DFT results

Crystal	Symmetry	Functional	Result
C$_{10}$H$_{12}$ClNO$_{2}$	P-1	r2SCAN+rVV10 shifted to the HSE06 gap	refractive index in the long-wavelength limit 1.72; high-frequency dielectric constant ε$_{∞}$ 2.97; real refractive index (589 nm) 1.76; long-wavelength refractive-index anisotropy 0.357; birefringence (λ = 589 nm) 0.405; Abbe no. 24
Bi$_{3}$V$_{16}$O$_{32}$	P1	r2SCAN+U shifted to the HSE06 gap	refractive index in the long-wavelength limit 3.11; high-frequency dielectric constant ε$_{∞}$ 9.69; real refractive index (589 nm) 2.46; long-wavelength refractive-index anisotropy 0.357; birefringence (λ = 589 nm) 0.486; energy at which direct absorption first reaches 1 per micrometre 1.00 eV